When Fe₃Ni₂Pt in C2/m is calculated with DFT-PBEsol, the volume of the conventional unit cell is 140.2 Å³ and the number of formula units Z is 2.

When BaGa₂O₆Sn in P4/mmm is calculated with DFT (r2SCAN), the unit cell volume is 116.2 Å³ and the number of formula units Z is 1.

When koutekite (As₂Cu₅) is calculated with DFT (r2SCAN), the unit-cell volume is 375.5 Å³ and the number of atoms in the cell is 28.

We ran SG4 on CoGa₅LaNi in Imm2 and found that its volume of the unit cell (Z = 2) is 262.9 Å³ and its volume per atom is 16.43 Å³.

We ran DFT (r2SCAN) on NaMgB4 in P6/mmm and found that its cell volume V is 62.82 Å³, its number of formula units Z is 1 and its volume per atom is 10.47 Å³.

We ran SevenNet-0 (machine-learned potential) on Al₄AsSb₃ in Cm and found that its unit cell volume is 453.3 Å³, its number of formula units Z is 2 and its volume per atom is 28.33 Å³.

We ran DFT (r2SCAN) on Ca₂GaIr₂ in Immm and found that its cell volume (10 atoms) is 204.7 Å³.

We ran GFN1-xTB (tight binding) on dhcp palladium and found that its conventional cell volume (4 atoms) is 63.36 Å³.

When MgO₈Ti₄ in F4̄3m is calculated with DFT-PBEsol, the volume of the conventional unit cell (Z = 4) is 590.7 Å³.

When Ge₄Sn in C2/m is calculated with hybrid DFT (HSE06), the unit cell volume is 504.0 Å³ and the number of formula units Z is 4.

When AlInMgS₂Te₂ in C2 is calculated with DFT (r2SCAN), the unit-cell volume is 408.4 Å³, the number of atoms in the cell is 14 and the volume per atom is 29.17 Å³.

We ran DFT (r2SCAN) on EuFe₄KP₄ in P4/mmm and found that its unit cell volume is 179.3 Å³, its number of atoms in the cell is 10 and its volume per atom is 17.93 Å³.